[DFT-r2SCAN] LaPtAuIn2 (P4/nmm): plasma frequency = 4.51 eV, rms Fermi velocity = 5.80 ×10⁵ m/s, resistivity times mean free path = 14.7 ×10⁻¹⁶ Ω m², lowest plasma frequency = 2.82 eV, highest plasma frequency = 5.15 eV, resistivity times mean free path along best axis = 11.3 ×10⁻¹⁶ Ω m²
[DFT-r2SCAN] Ba4AuSn (C2/c, monoclinic): electrons per atom (filled shells, Sn 5p) = 4.3, band centre from the Fermi level (filled shells, Sn 5p) = -1.23 eV
[DFT-r2SCAN] Y4ScS7 (Cm, monoclinic): reflectance (450 nm) = 21 %, reflectance (550 nm) = 17 %, reflectance (633 nm) = 14 %, reflectance (650 nm) = 14 %
[r²SCAN+SOC] Cu2Ga2TeSe3 (C2) (remark: The undoped crystal's own electrons and holes change the coefficient by 10 μV/K or more up to 10¹⁸ per cm³ at 600 K and up to 10¹⁹ at 900 K, and the second set's often at heavier doping and lower temperature too. Those values, of which some even have their sign reversed, hang on the gap, and on giving electrons and holes the same relaxation time. r2SCAN usually makes a gap too narrow. HSE06 gives these bands a gap of 1.22 eV): undoped conductivity over relaxation time (best conducting, 300 K) = 5.1e-05 ×10¹⁸ per Ω m s, undoped conductivity over relaxation time (best conducting, 600 K) = 0.023 ×10¹⁸ per Ω m s, undoped conductivity over relaxation time (best conducting, 900 K) = 0.23 ×10¹⁸ per Ω m s, undoped conductivity over relaxation time (second, 300 K) = 4.7e-05 ×10¹⁸ per Ω m s, undoped conductivity over relaxation time (second, 600 K) = 0.022 ×10¹⁸ per Ω m s, undoped conductivity over relaxation time (second, 900 K) = 0.22 ×10¹⁸ per Ω m s
[PBEsol, Reuss's bound at 300 K] Na5Sr6Mg7 (P-3m1, trigonal): Reuss bulk modulus at 300 K by PBEsol = 15.8 GPa
[DFT-r2SCAN] VCu2Zn3 (P4/mmm, tetragonal): quadrupole coupling size (Cu) = 9.68 MHz, highest NQR line (Cu) = 4.84 MHz
[DFT-HSE06] LiNbO2 (R3m): computed band gap = 2.5 eV
[DFT-PBEsol] SrHN (I4mm, tetragonal): elastic constant C13 = 25.26 GPa, elastic constant C33 = 134.9 GPa, elastic constant C44 = 8.11 GPa, Poisson's ratio (Hill average) = 0.323